We ran PBEsol+SOC on tetragonal CoCu intermetallic [P4/nmm] (at p = 10 GPa) (remark: doubtful: it includes the strain energy of another functional's geometry) and found that its enthalpy relative to the P-3m1 structure is 48.89 meV/atom.